Calculated properties

| compound | symmetry | method | result |
|---|---|---|---|
| CaLaGa3OS6 | Cmm2 | DFT-r2SCAN | unit cell volume 1053 Å³; number of formula units Z 4 |
| (CH4O)(Cl2) | P2_1 | r2SCAN+D4 | unit cell volume 234.4 Å³; number of atoms in the cell 16 |
| CsTiTe2 | C2/c | DFT-PBEsol | unit cell volume (Z = 4) 635.2 Å³; volume per atom 39.70 Å³ |
| Cs2TlSbI6 | R-3 | r2SCAN+rVV10 | unit cell volume (hexagonal axes, Z = 3) 1417 Å³; volume per atom 47.22 Å³ |
| CsCd2BO3Cl2 | R32 | DFT-r2SCAN | unit cell volume (hexagonal axes, Z = 3) 732.0 Å³ |
| Ti3AlC2 MAX phase | - | MACE-MPA-0 (machine-learned potential) | unit cell volume (Z = 2) 152.3 Å³ |
| SrAg2Se2 | P-3m1 | DFT-PBEsol | unit cell volume (Z = 1) 118.5 Å³ |
| CoAg | P-6m2 | DFT-PBE | unit cell volume 29.24 Å³; number of formula units Z 1 |
| RuTa2NbO8 | Cmmm | DFT-PBE | unit cell volume (24 atoms) 280.6 Å³; volume per atom 11.69 Å³ |
| D03 Fe3Ga | Fm-3m | DFT-r2SCAN | unit cell volume 194.1 Å³; number of formula units Z 4; volume per atom 12.13 Å³ |
| Y2Mo4O15 | P2_1/c | DFT-r2SCAN | unit cell volume (Z = 2) 669.1 Å³ |
| ordered Zn0.5Cd0.5Se | Cm | DFT-PBEsol | unit cell volume 403.4 Å³; number of atoms in the cell 16 |